[r2SCAN meta-GGA] Sc12Co6Ge [Im-3]: magnetisation = 0.016 T, spin polarisation at Fermi level = 16 %
[r2SCAN+U] NaCeP2O7 [Pnma]: magnetisation = 0.081 T
[r2SCAN meta-GGA] Ni12IrPt3 [P4/mmm]: magnetisation = 0.74 T, spin polarisation at Fermi level = -73 %
[r2SCAN meta-GGA] Ca8Al2Si [Immm]: magnetisation = 0.050 T, spin polarisation at Fermi level = 24 %
[r2SCAN+U] Rb2BaPuF8 [I-4m2]: magnetisation = 0.21 T
[r2SCAN meta-GGA] A-site-ordered perovskite CaPd3V4O12: magnetisation = 0.23 T, spin polarisation at Fermi level = 100 %
[r2SCAN meta-GGA] AlPuF6 [Fm-3m]: magnetisation = 0.42 T
[r2SCAN meta-GGA] La5Tl3 [I4/mcm]: magnetisation = 0.048 T, spin polarisation at Fermi level = 37 %
[r2SCAN+U] K3Cu2CrCl9 [P-3m1]: magnetisation = 0.14 T, spin polarisation at Fermi level = -100 %
[r2SCAN meta-GGA] Ti2Fe3Zn [P63/mmc]: magnetisation = 0.49 T, spin polarisation at Fermi level = -21 %
[r2SCAN meta-GGA] Eu2AuGe3 [Fmmm]: magnetisation = 1.15 T, spin polarisation at Fermi level = 66 %
[r2SCAN meta-GGA] La3CoGa3Sn2 [P-62m]: magnetisation = 0.037 T, spin polarisation at Fermi level = 36 %
[r2SCAN meta-GGA] LaMgGe [P4/nmm]: magnetisation = 0.13 T, spin polarisation at Fermi level = 14 %